crystal & symmetry & case & method & strain energy [meV/atom] & average of the two in-plane principal stresses (tension taken as positive) [GPa] \\
\hline
orthorhombic Ba$_4$SSe$_3$ & Cmmm, #65 & +2.4% biaxial strain parallel to (100) & PET-OMAD-S+D3(BJ) (machine-learned potential) & 8.778 & 1.727 \\
orthorhombic SrBaO$_4$ & Cmmm, #65 & +0.5% biaxial strain parallel to (100) & BEEF-vdW & 0.158 & 0.597 \\
D022 Ni$_3$Nb & - & +0.75% biaxial strain parallel to (001) & PET-MAD-S 1.6 (machine-learned potential) & 1.378 & 2.416 \\
tetragonal GaNi$_2$Ti & P4/mmm, #123 & -0.8% biaxial strain parallel to (001) & PET-OMat-S (machine-learned potential) & 0.700 & -1.073 \\